rhombohedral Au3NiSn3 (space group R-3); PBEsol; unit-cell volume (hexagonal axes): 826.8 Å³; number of formula units Z: 6
trigonal Ge5Si (space group P3m1); PBEsol; unit-cell volume (Z = 1): 133.5 Å³
orthorhombic CuMgPdO4 (space group Imma); r2SCAN; unit-cell volume (28 atoms): 309.1 Å³; volume per atom: 11.04 Å³
rock-salt AgCl (space group Fm-3m); PBEsol; unit-cell volume: 161.4 Å³; number of atoms in the cell: 8
monoclinic Al6Te7 (space group P2_1/m); PBEsol; unit-cell volume: 664.6 Å³; number of atoms in the cell: 26; volume per atom: 25.56 Å³
ScCuAg2 (space group P4mm); HSE06; unit-cell volume (4 atoms): 69.84 Å³
monoclinic FrAsBrF3 (space group C2/m); r2SCAN; unit-cell volume: 592.3 Å³; number of formula units Z: 4
Ag4PtSe3 (space group P-1); r2SCAN+rVV10; unit-cell volume (Z = 10): 1562 Å³
orthorhombic sodium nitrite (space group Imm2); revPBE+D3; unit-cell volume: 109.4 Å³; number of atoms in the cell: 8; volume per atom: 13.67 Å³
trigonal InGaTeO6 (space group P321); r2SCAN+rVV10; unit-cell volume: 302.4 Å³; number of formula units Z: 3
orthorhombic Y3Mn2Sn7 (space group Cmmm); r2SCAN; unit-cell volume (24 atoms): 594.5 Å³; volume per atom: 24.77 Å³
trigonal Pb5HgS3Te3 (space group P3m1); PET-MAD-S 1.6 (machine-learned potential); unit-cell volume: 464.0 Å³; number of atoms in the cell: 12
tetragonal copper magnesium tin sulfide (space group I-42m); r2SCAN+rVV10; unit-cell volume: 325.9 Å³; number of formula units Z: 2
orthorhombic Ca3Hf2ZrO9 (space group Cmmm); r2SCAN; unit-cell volume: 412.2 Å³; number of formula units Z: 2; volume per atom: 13.74 Å³
orthorhombic YFe2Si2 (space group Fmmm); GAM; unit-cell volume (Z = 4): 281.3 Å³
monoclinic CH4N2O (space group P2_1/c); r2SCAN+D3(BJ); unit-cell volume (Z = 4): 276.2 Å³
orthorhombic Mn2Pt3Ni3 (space group Pmmm); MACE-MPA-0 (machine-learned potential); unit-cell volume (Z = 1): 107.7 Å³
orthorhombic Ta4Ga2N (space group Pbam); SevenNet-l3i5 (machine-learned potential); unit-cell volume: 222.9 Å³; number of formula units Z: 2
orthorhombic Ta2NbC3 (space group Cmcm); r2SCAN; unit-cell volume: 268.4 Å³; number of formula units Z: 4
L12 ScRh3; r2SCAN; unit-cell volume (4 atoms): 59.32 Å³
cubic Cd4Se3S (space group P-43m); Stillinger-Weber (force field); unit-cell volume: 215.6 Å³; number of formula units Z: 1
monoclinic Sb3N5 (space group C2/c); PET-MAD-S 1.6 (machine-learned potential); unit-cell volume (32 atoms): 559.2 Å³; volume per atom: 17.47 Å³
InGeTe2 (space group R-3m); r2SCAN+SOC; unit-cell volume (hexagonal axes): 340.6 Å³; number of atoms in the cell: 12
orthorhombic palladium disulfide (space group Pnnm); r2SCAN; unit-cell volume (Z = 2): 106.6 Å³
triclinic RbCuSbCl6 (space group P1); r2SCAN+rVV10; unit-cell volume (Z = 1): 238.1 Å³; volume per atom: 26.46 Å³
orthorhombic ZrMo3Fe3Si6 (space group Cmm2); PBE (remark: not the ground state); unit-cell volume: 375.2 Å³; number of atoms in the cell: 26
SrMgCuSb2 (space group P3m1); RPBE; unit-cell volume: 146.0 Å³; number of atoms in the cell: 5
orthorhombic Ca2LaPt2PdGa3 (space group Amm2); MACE-MPA-0 (machine-learned potential); unit-cell volume (18 atoms): 378.4 Å³
AgPtCuAl (space group Pmmm); PBEsol; unit-cell volume (Z = 1): 56.72 Å³; volume per atom: 14.18 Å³
Tl2CdZnF6 (space group P4/mmm); HSE06; unit-cell volume: 161.9 Å³; number of formula units Z: 1; volume per atom: 16.19 Å³
hexagonal Nb4C2SnS (space group P-6m2); HSE06; unit-cell volume (8 atoms): 116.8 Å³
hcp lutetium; r2SCAN; unit-cell volume (2 atoms): 57.99 Å³; volume per atom: 28.99 Å³